Simulation summary

Q: What does revPBE give for hexagonal AuMg4As3 (#187)?
A: The unit-cell volume (8 atoms) is 185.8 Å³.

Task: estimate the PET-MAD-S 1.6 (machine-learned potential) result for rhombohedral CsLaTeSe (#160).
Answer: unit cell volume (hexagonal axes) 476.0 Å³, number of atoms in the cell 12 and volume per atom 39.66 Å³